Calculated properties

DFT (r2SCAN) gives ClNd3O8Si2 (Pnma) a Nd a-axis RMS displacement at 298 K of 0.065 Å, a r.m.s. amplitude of vibration of neodymium parallel to the b axis at 298 K of 0.069 Å, a u_rms of Nd along c at 298 K of 0.066 Å, a Si a-axis RMS displacement at 298 K of 0.066 Å, a r.m.s. amplitude of vibration of silicon parallel to the b axis at 298 K of 0.066 Å and a u_rms of Si along c at 298 K of 0.059 Å.
r2SCAN+U predicts that As2FeInO8 (I-4m2) has a u_rms of Fe along c at 298 K of 0.082 Å, an rms vibrational amplitude of iron in a direction perpendicular to c at 298 K of 0.079 Å, a u_rms of In along c at 298 K of 0.065 Å, an rms vibrational amplitude of indium in a direction perpendicular to c at 298 K of 0.066 Å, a u_rms of As along c at 298 K of 0.054 Å and an rms vibrational amplitude of arsenic in a direction perpendicular to c at 298 K of 0.068 Å.
DFT (r2SCAN) predicts that O6PbRaSi2 (Cmcm) has a Si a-axis RMS displacement at 298 K of 0.082 Å, a r.m.s. amplitude of vibration of silicon parallel to the b axis at 298 K of 0.081 Å, a u_rms of Si along c at 298 K of 0.074 Å, an O a-axis RMS displacement at 298 K of 0.121 Å, a r.m.s. amplitude of vibration of oxygen parallel to the b axis at 298 K of 0.121 Å and a u_rms of O along c at 298 K of 0.119 Å.
DFT (r2SCAN) gives Al5C3N (P6_3mc) a u_rms of Al along c at 298 K of 0.061 Å, an rms vibrational amplitude of aluminum in a direction perpendicular to c at 298 K of 0.063 Å, a u_rms of C along c at 298 K of 0.062 Å, an rms vibrational amplitude of carbon in a direction perpendicular to c at 298 K of 0.060 Å, a u_rms of N along c at 298 K of 0.059 Å and an rms vibrational amplitude of nitrogen in a direction perpendicular to c at 298 K of 0.065 Å.
DFT (r2SCAN) predicts that Ba3CaRhO6 (R-3c) has a u_rms of Ba along c at 298 K of 0.081 Å, an rms vibrational amplitude of barium in a direction perpendicular to c at 298 K of 0.080 Å, a u_rms of Ca along c at 298 K of 0.070 Å, an rms vibrational amplitude of calcium in a direction perpendicular to c at 298 K of 0.079 Å, a u_rms of Rh along c at 298 K of 0.058 Å and an rms vibrational amplitude of rhodium in a direction perpendicular to c at 298 K of 0.062 Å.
DFT (r2SCAN) gives C4Mg3O12Sr (R32) a u_rms of O along c at 298 K of 0.113 Å and an rms vibrational amplitude of oxygen in a direction perpendicular to c at 298 K of 0.093 Å.
r2SCAN+rVV10 predicts that rubidium hafnium bromide (RbHf2Br9) (P2/c) has a Br a-axis RMS displacement at 298 K of 0.165 Å, a r.m.s. amplitude of vibration of bromine parallel to the b axis at 298 K of 0.171 Å and a u_rms of Br along c at 298 K of 0.169 Å.
DFT (r2SCAN) gives La3WO6Cl3 (P63/m) a u_rms of Cl along c at 298 K of 0.091 Å and an rms vibrational amplitude of chlorine in a direction perpendicular to c at 298 K of 0.098 Å.
DFT (r2SCAN) predicts that TbNbO4 (C2/c) has an O a-axis RMS displacement at 298 K of 0.084 Å, a r.m.s. amplitude of vibration of oxygen parallel to the b axis at 298 K of 0.081 Å and a u_rms of O along c at 298 K of 0.084 Å.
DFT (r2SCAN) gives CaNiGa2 intermetallic (Cmcm) a Ca a-axis RMS displacement at 298 K of 0.103 Å, a r.m.s. amplitude of vibration of calcium parallel to the b axis at 298 K of 0.092 Å, a u_rms of Ca along c at 298 K of 0.099 Å, a Ni a-axis RMS displacement at 298 K of 0.079 Å, a r.m.s. amplitude of vibration of nickel parallel to the b axis at 298 K of 0.093 Å and a u_rms of Ni along c at 298 K of 0.086 Å.
DFT (r2SCAN) gives strontium copper zinc oxide (Sr9Cu2Zn4O14) (C2/m) a Zn a-axis RMS displacement at 298 K of 0.083 Å, a r.m.s. amplitude of vibration of zinc parallel to the b axis at 298 K of 0.077 Å, a u_rms of Zn along c at 298 K of 0.080 Å, an O a-axis RMS displacement at 298 K of 0.087 Å, a r.m.s. amplitude of vibration of oxygen parallel to the b axis at 298 K of 0.090 Å and a u_rms of O along c at 298 K of 0.098 Å.
r2SCAN+rVV10 predicts that CdCu2Se3SnTe (Cm) has a Cu a-axis RMS displacement at 298 K of 0.142 Å, a r.m.s. amplitude of vibration of copper parallel to the b axis at 298 K of 0.142 Å, a u_rms of Cu along c at 298 K of 0.148 Å, a Cd a-axis RMS displacement at 298 K of 0.134 Å, a r.m.s. amplitude of vibration of cadmium parallel to the b axis at 298 K of 0.138 Å and a u_rms of Cd along c at 298 K of 0.137 Å.
DFT (r2SCAN) predicts that InTaO4 (Pnc2) has an O a-axis RMS displacement at 298 K of 0.074 Å, a r.m.s. amplitude of vibration of oxygen parallel to the b axis at 298 K of 0.077 Å and a u_rms of O along c at 298 K of 0.076 Å.
DFT (r2SCAN) predicts that CrGe2La6S14 (P1) has a Ge a-axis RMS displacement at 298 K of 0.077 Å, a r.m.s. amplitude of vibration of germanium parallel to the b axis at 298 K of 0.090 Å, a u_rms of Ge along c at 298 K of 0.092 Å, a S a-axis RMS displacement at 298 K of 0.096 Å, a r.m.s. amplitude of vibration of sulfur parallel to the b axis at 298 K of 0.095 Å and a u_rms of S along c at 298 K of 0.097 Å.
DFT (r2SCAN) gives Ba2F2Se2Zn (P-4m2) a u_rms of Ba along c at 298 K of 0.107 Å, an rms vibrational amplitude of barium in a direction perpendicular to c at 298 K of 0.091 Å, a u_rms of Zn along c at 298 K of 0.100 Å, an rms vibrational amplitude of zinc in a direction perpendicular to c at 298 K of 0.112 Å, a u_rms of Se along c at 298 K of 0.105 Å and an rms vibrational amplitude of selenium in a direction perpendicular to c at 298 K of 0.098 Å.
r2SCAN+rVV10 gives K2LaCl5 (Pnma) a Cl a-axis RMS displacement at 298 K of 0.152 Å, a r.m.s. amplitude of vibration of chlorine parallel to the b axis at 298 K of 0.137 Å and a u_rms of Cl along c at 298 K of 0.138 Å.
DFT (r2SCAN) predicts that SrZn(OH)4·H2O (P-1) has a Sr a-axis RMS displacement at 298 K of 0.115 Å, a r.m.s. amplitude of vibration of strontium parallel to the b axis at 298 K of 0.124 Å, a u_rms of Sr along c at 298 K of 0.106 Å, a Zn a-axis RMS displacement at 298 K of 0.115 Å, a r.m.s. amplitude of vibration of zinc parallel to the b axis at 298 K of 0.126 Å and a u_rms of Zn along c at 298 K of 0.124 Å.